Computed values

| Formula | Symmetry | Functional | Result |
|---|---|---|---|
| ScPd6Au5 | Immm | r2SCAN meta-GGA | mean Bader charge (Sc) 1.70 e; mean Bader charge (Pd) -0.10 e; mean Bader charge (Au) -0.22 e |
| CaAg2GeSe4 | I222 | r²SCAN+rVV10 | mean Bader charge (Ag) 0.31 e; mean Bader charge (Ca) 1.56 e; mean Bader charge (Ge) 1.02 e; mean Bader charge (Se) -0.80 e |
| (H3O)AsF6 | P-1 | r²SCAN+rVV10 | mean Bader charge (H) 0.70 e; mean Bader charge (As) 3.27 e; mean Bader charge (O) -1.21 e; mean Bader charge (F) -0.69 e |
| Cs2CaSnF6 | Fm-3m | r2SCAN meta-GGA | mean Bader charge (Cs) 0.91 e; mean Bader charge (Ca) 1.66 e; mean Bader charge (Sn) 1.64 e; mean Bader charge (F) -0.85 e |